DFT results

Calculations on TmTe2 (P4/nmm) with r2SCAN+rVV10, harmonic yield a vibrational entropy at 298 K by r2SCAN of 139.5 J/(mol K), a lowest phonon among the waves that double the cell (negative if imaginary) by r2SCAN of 33 cm⁻¹, a highest phonon at Γ without the LO shift by r2SCAN of 178 cm⁻¹, a mean phonon frequency by r2SCAN of 95 cm⁻¹, a zero-point energy by r2SCAN of 17.6 meV per atom and a ratio of the lowest phonon gap's upper edge to its lower (1 if there is no gap) by r2SCAN of 1.
With r2SCAN+rVV10, harmonic, we obtain for BaMg2Bi2 (#164) a vibrational entropy at 298 K by r2SCAN of 212.0 J/(mol K), a lowest phonon among the waves that double the cell (negative if imaginary) by r2SCAN of 35 cm⁻¹, a highest phonon at Γ without the LO shift by r2SCAN of 234 cm⁻¹, a mean phonon frequency by r2SCAN of 125 cm⁻¹, a zero-point energy by r2SCAN of 23.2 meV per atom and a ratio of the lowest phonon gap's upper edge to its lower (1 if there is no gap) by r2SCAN of 1.5.
With r2SCAN, harmonic, we obtain for Ca3CoScO6 (#167) a vibrational entropy at 298 K by r2SCAN of 191 J/(mol K), a lowest phonon among the waves that double the cell (negative if imaginary) by r2SCAN of 102 cm⁻¹, a highest phonon at Γ without the LO shift by r2SCAN of 643 cm⁻¹, a mean phonon frequency by r2SCAN of 352 cm⁻¹, a zero-point energy by r2SCAN of 65.5 meV per atom and a most imaginary phonon (negative, or 0 if there is none) by r2SCAN of 0 cm⁻¹.
With r2SCAN, harmonic, we obtain for CsRb2SiF7 (#127) a vibrational entropy at 298 K by r2SCAN of 336 J/(mol K), a lowest phonon among the waves that double the cell (negative if imaginary) by r2SCAN of 26 cm⁻¹, a highest phonon at Γ without the LO shift by r2SCAN of 759 cm⁻¹, a mean phonon frequency by r2SCAN of 270 cm⁻¹, a zero-point energy by r2SCAN of 50.1 meV per atom and a most imaginary phonon (negative, or 0 if there is none) by r2SCAN of 0 cm⁻¹.
With r2SCAN, harmonic, we obtain for W2Te3O15 (#167) (element: Te) a vibrational entropy at 298 K by r2SCAN of 340 J/(mol K), a mean frequency of Te's vibrations by r2SCAN of 258 cm⁻¹, a mean force constant of Te by r2SCAN of 675 N/m, a root-mean-square displacement of Te along one axis at 0 K by r2SCAN of 0.027 Å and a root-mean-square displacement of Te along one axis at 298 K by r2SCAN of 0.051 Å.
With r2SCAN, harmonic, we obtain for Sc2NiAs (#38) a vibrational entropy at 298 K by r2SCAN of 124.4 J/(mol K), a lowest phonon among the waves that double the cell (negative if imaginary) by r2SCAN of 36 cm⁻¹, a highest phonon at Γ without the LO shift by r2SCAN of 257 cm⁻¹, a mean phonon frequency by r2SCAN of 177 cm⁻¹, a zero-point energy by r2SCAN of 32.9 meV per atom and a most imaginary phonon (negative, or 0 if there is none) by r2SCAN of 0 cm⁻¹.
Calculations on ZrSiTe (P4/nmm) with r2SCAN+rVV10, harmonic yield a vibrational entropy at 298 K by r2SCAN of 91.2 J/(mol K), a lowest phonon among the waves that double the cell (negative if imaginary) by r2SCAN of 29 cm⁻¹, a highest phonon at Γ without the LO shift by r2SCAN of 336 cm⁻¹, a mean phonon frequency by r2SCAN of 192 cm⁻¹, a zero-point energy by r2SCAN of 35.7 meV per atom and a ratio of the lowest phonon gap's upper edge to its lower (1 if there is no gap) by r2SCAN of 1.09.
Calculations on CsRbPtP2 (#63) with r2SCAN+rVV10, harmonic yield a vibrational entropy at 298 K by r2SCAN of 213.5 J/(mol K), a lowest phonon among the waves that double the cell (negative if imaginary) by r2SCAN of 30 cm⁻¹, a highest phonon at Γ without the LO shift by r2SCAN of 507 cm⁻¹, a mean phonon frequency by r2SCAN of 146 cm⁻¹, a zero-point energy by r2SCAN of 27.2 meV per atom and a ratio of the lowest phonon gap's upper edge to its lower (1 if there is no gap) by r2SCAN of 1.44.
With harmonic phonons (r2SCAN, with PBE+U's Born charges), we obtain for MgPuO4 (#65) a vibrational entropy at 298 K by r2SCAN of 120.0 J/(mol K), a lowest phonon among the waves that double the cell (negative if imaginary) by r2SCAN of 54 cm⁻¹, a highest phonon at Γ without the LO shift by r2SCAN of 711 cm⁻¹, a mean phonon frequency by r2SCAN of 337 cm⁻¹, a zero-point energy by r2SCAN of 62.6 meV per atom and a most imaginary phonon (negative, or 0 if there is none) by r2SCAN of 0 cm⁻¹.
With r2SCAN+rVV10, harmonic, we obtain for Cs2Rb3AgSb2 (R-3m) a vibrational entropy at 298 K by r2SCAN of 453.6 J/(mol K), a lowest phonon among the waves that double the cell (negative if imaginary) by r2SCAN of 3 cm⁻¹, a highest phonon at Γ without the LO shift by r2SCAN of 195 cm⁻¹, a mean phonon frequency by r2SCAN of 67 cm⁻¹, a zero-point energy by r2SCAN of 12.4 meV per atom and a ratio of the lowest phonon gap's upper edge to its lower (1 if there is no gap) by r2SCAN of 1.21.
With r2SCAN, harmonic, we obtain for SrCaSi (#62) a vibrational entropy at 298 K by r2SCAN of 107.7 J/(mol K), a lowest phonon among the waves that double the cell (negative if imaginary) by r2SCAN of 50 cm⁻¹, a highest phonon at Γ without the LO shift by r2SCAN of 245 cm⁻¹, a mean phonon frequency by r2SCAN of 152 cm⁻¹, a zero-point energy by r2SCAN of 28.2 meV per atom and a most imaginary phonon (negative, or 0 if there is none) by r2SCAN of 0 cm⁻¹.
Calculations on perovskite CaNiH3 with r2SCAN, harmonic yield a vibrational entropy at 298 K by r2SCAN of 64.5 J/(mol K), a lowest phonon among the waves that double the cell (negative if imaginary) by r2SCAN of 136 cm⁻¹, a highest phonon at Γ without the LO shift by r2SCAN of 1179 cm⁻¹, a mean phonon frequency by r2SCAN of 649 cm⁻¹, a zero-point energy by r2SCAN of 120.7 meV per atom and a most imaginary phonon (negative, or 0 if there is none) by r2SCAN of 0 cm⁻¹.
Calculations on KYCu2O4 (#123) with r2SCAN, harmonic yield a vibrational entropy at 298 K by r2SCAN of 181.6 J/(mol K), a lowest phonon among the waves that double the cell (negative if imaginary) by r2SCAN of 44 cm⁻¹, a highest phonon at Γ without the LO shift by r2SCAN of 584 cm⁻¹, a mean phonon frequency by r2SCAN of 287 cm⁻¹, a zero-point energy by r2SCAN of 53.4 meV per atom and a most imaginary phonon (negative, or 0 if there is none) by r2SCAN of 0 cm⁻¹.
With r2SCAN, harmonic, we obtain for Y3Cu3Sb4 (I-43d) a vibrational entropy at 298 K by r2SCAN of 379 J/(mol K), a lowest phonon among the waves that double the cell (negative if imaginary) by r2SCAN of 58 cm⁻¹, a highest phonon at Γ without the LO shift by r2SCAN of 204 cm⁻¹, a mean phonon frequency by r2SCAN of 133 cm⁻¹, a zero-point energy by r2SCAN of 24.8 meV per atom and a most imaginary phonon (negative, or 0 if there is none) by r2SCAN of 0 cm⁻¹.
With harmonic phonons (r2SCAN, with PBEsol's Born charges), we obtain for CuNbO3F (#2) a vibrational entropy at 298 K by r2SCAN of 122.4 J/(mol K), a lowest phonon among the waves that double the cell (negative if imaginary) by r2SCAN of 35 cm⁻¹, a highest phonon at Γ without the LO shift by r2SCAN of 940 cm⁻¹, a mean phonon frequency by r2SCAN of 352 cm⁻¹, a zero-point energy by r2SCAN of 65.6 meV per atom and a most imaginary phonon (negative, or 0 if there is none) by r2SCAN of 0 cm⁻¹.